Task: estimate the r²SCAN+rVV10 result for C10H10N2NiS8 (P21/c).
Answer: m_e* 3.70 m0

Task: estimate the PET-OMat-S (machine-learned potential) result for Ga3C (R-3m).
Answer: elastic tensor component C44 14.86 GPa, VRH Poisson's ratio 0.296, longitudinal sound speed in the polycrystalline material 4.258 km/s, speed of sound (shear waves, polycrystal) 2.294 km/s and θ_D from elastic constants 310.3 K

Task: estimate the DFT-r2SCAN result for ZrFeP (P4/nmm).
Answer: principal component of the electric field gradient at the zirconium site -2.05 ×10²¹ V/m², Zr-site field-gradient asymmetry parameter 0.00, Zr NQCC (absolute value) 8.71 MHz, position of the highest-frequency peak in the zirconium NQR spectrum 2.61 MHz, principal component of the electric field gradient at the iron site 0.18 ×10²¹ V/m² and Fe-site field-gradient asymmetry parameter 0.00

Q: What does DFT-HSE06 give for a substitutional nitrogen impurity at the oxygen site in Al1 Ge1 O3 (P-31m, No. 162)?
A: The E(0/-1) - E_VBM is 2.43 eV and the E_CBM - E(0/-1) is 2.60 eV.